Computed values

r²SCAN+U gives CrGeNbO6 [P42nm] a ΔEf of -2.45 eV atom⁻¹.

r2SCAN gives tetragonal Tm2Au2In [P4/mbm] a ΔEf of -0.94 eV atom⁻¹.